Computed values

Calculations on double perovskite Ba2NiO6Os with DFT-r2SCAN yield a magnetic moment per formula unit of 4.0 μB. Calculations on tetragonal BiHfInSe (P4/nmm) with r2SCAN+rVV10 yield a magnetic moment per formula unit of 0.00 μB.